First-principles data

| compound | symmetry | functional | calculated least direct gap [eV] | calculated band gap with spin-orbit coupling [eV] |
|---|---|---|---|---|
| C5H4CuNS | C2/c, no. 15 | HSE06 hybrid DFT | 2.82 | 2.78 |